{"compound": "tetragonal AgPd3La2Si4", "space_group": "P-4m2, tetragonal", "method": "r2SCAN", "bulk modulus B0 [GPa]": 122}
{"compound": "monoclinic LuSr2SbO6", "space_group": "C2/m, monoclinic", "method": "r2SCAN", "enthalpy of formation [eV per atom]": -3.0}
{"compound": "Cu3B7O13Cl", "space_group": "F-43c", "method": "r²SCAN+U", "Cl 3p PDOS per atom integrated over occupied states": 5.7, "normalized first moment of the occupied Cl 3p projected density of states about the VBM [eV]": -0.52}
{"compound": "triclinic Re2TlKO8", "space_group": "P1, triclinic", "method": "HSE06", "calculated minimum vertical gap between the valence and conduction bands [eV]": 4.60}
{"compound": "trigonal Ga3CuSc2", "space_group": "P3m1, trigonal", "method": "PET-OMAD-S (machine-learned potential)", "Hill-averaged shear modulus GH [GPa]": 62.83, "Hill-averaged Young's modulus [GPa]": 152.4, "C11 [GPa]": 180.2, "C12 [GPa]": 67.87, "C13 [GPa]": 41.20, "C33 [GPa]": 144.3}
{"compound": "monoclinic ZrO2", "system": "Ge_Zr-Sr_Zr associate", "method": "PBE0", "transition level (2−/4−) above Ev [eV]": 4.62}
{"compound": "monoclinic Sc4PAsBi2", "space_group": "P2/m, monoclinic", "method": "vdW-DF-cx", "density of states within about 0.2 eV of the Fermi energy [states/eV per atom]": 0.274}
{"compound": "SrNi4O8", "space_group": "R-3m", "method": "r²SCAN+U", "density [g/cm³]": 4.50, "formation energy with respect to competing phases [meV atom⁻¹]": 38}